La2MgZnSe5 in Cmc21 was studied in DFT (r2SCAN), where its Zn NQCC (absolute value) equals 14.9 MHz and its highest ν_NQR(Zn) equals 4.47 MHz.
Within DFT (r2SCAN), TiTa2Mn3 in P4/mmm is found to have a Ta NQCC (absolute value) of 159 MHz and a highest ν_NQR(Ta) of 34.1 MHz.
Within r²SCAN+rVV10, SnTh2Cs2Te6 in C2/m, monoclinic is found to have a Th NQCC (absolute value) of 365 MHz, a highest ν_NQR(Th) of 109 MHz, a zz component of the Sn electric-field-gradient tensor in its principal axis system of -2.80 ×10²¹ V/m² and a ηQ(Sn) of 0.24.
Within DFT (r2SCAN), GaZn3Ca2Ge4 in P-4m2, tetragonal is found to have a Ga NQCC (absolute value) of 17.5 MHz and a highest ν_NQR(Ga) of 8.75 MHz.
Within DFT (r2SCAN), GaRhZr in P-62m, hexagonal is found to have a Ga NQCC (absolute value) of 15.3 MHz and a highest ν_NQR(Ga) of 7.72 MHz.
Within DFT (r2SCAN), RuNi6Ca3B2 in R-3m, rhombohedral is found to have a Ru NQCC (absolute value) of 157 MHz, a highest ν_NQR(Ru) of 47.1 MHz, a zz component of the B electric-field-gradient tensor in its principal axis system of -0.43 ×10²¹ V/m², a ηQ(B) of 0.00, a B NQCC (absolute value) of 0.423 MHz and a highest ν_NQR(B) of 0.211 MHz.
calcium selenogallate in I422, tetragonal was studied in r²SCAN+rVV10, where its Ga NQCC (absolute value) equals 5.84 MHz, its highest ν_NQR(Ga) equals 3.15 MHz, its zz component of the Se electric-field-gradient tensor in its principal axis system equals -21.2 ×10²¹ V/m² and its ηQ(Se) equals 0.39.
Cu2Pd2Mg in C2/m, monoclinic was studied in DFT (r2SCAN), where its Pd NQCC (absolute value) equals 51.6 MHz, its highest ν_NQR(Pd) equals 14.4 MHz, its zz component of the Cu electric-field-gradient tensor in its principal axis system equals 0.83 ×10²¹ V/m², its ηQ(Cu) equals 0.94, its Cu NQCC (absolute value) equals 4.40 MHz and its highest ν_NQR(Cu) equals 2.50 MHz.
Within DFT (r2SCAN), Cu2PtSr2 in Immm, orthorhombic is found to have a Cu NQCC (absolute value) of 37.9 MHz and a highest ν_NQR(Cu) of 19.0 MHz.
Within DFT (r2SCAN), Y6Ga2Al in P-62m is found to have an Al NQCC (absolute value) of 3.00 MHz and a highest ν_NQR(Al) of 0.900 MHz.
Within DFT (r2SCAN), Pt4TiSr2Ge3 in P-4m2, tetragonal is found to have a Ti NQCC (absolute value) of 5.46 MHz and a highest ν_NQR(Ti) of 1.17 MHz.
Within r²SCAN+U, layered perovskite VSr2O4 is found to have a V NQCC (absolute value) of 7.25 MHz and a highest ν_NQR(V) of 1.55 MHz.